In2Al3As4Sb (Imm2)
functional: GGA-PBEsol
bulk modulus B: 61 GPa

Ba2MgZn3Ge4 (P-4m2, No. 115)
functional: r²SCAN
bulk modulus B: 58 GPa

VPd6Cu (P4/mmm, No. 123)
functional: r²SCAN
bulk modulus B: 182 GPa

BaTi4(PO4)6 (R-3)
functional: r²SCAN
bulk modulus B: 70 GPa